First-principles data

At the HSE06+D3 level, In₂S₅ [C2/c] shows a unit cell volume of 1929 Å³, a number of atoms in the cell of 84 and a volume per atom of 22.97 Å³.